DFT results

Formula; Symmetry; System; Functional; Result
Ta6Rh5Pd; Immm, orthorhombic; -; DFT-r2SCAN; "absorption of a small sphere in water (400 to 700 nm) 12 μm²/μm³; absorption of a small sphere in water (700 to 1350 nm) 5.5 μm²/μm³"
Tl3CrBr6; P2_1/c, monoclinic; -; r2SCAN+U+rVV10; "energy above hull 27 meV/atom; density 6.05 g/cm³; formation energy with spin-orbit coupling -0.899 eV/atom"
MnNi3Ga2; P-3m1, trigonal; under biaxial strain of -1.5% in the (0001) plane; MS-PBEl; "density of states within about 0.2 eV of the Fermi level 0.583 states/eV per atom; spin polarisation near the Fermi level -23.73 %; largest spin moment on one atom 3.649 μB"
AgGa2Sn2; P4/mbm, tetragonal; -; DFT-r2SCAN; "colour CIELAB (L*) 92; colour CIELAB (a*) 1; colour CIELAB (b*) -1; colour CIELAB (C*) 2"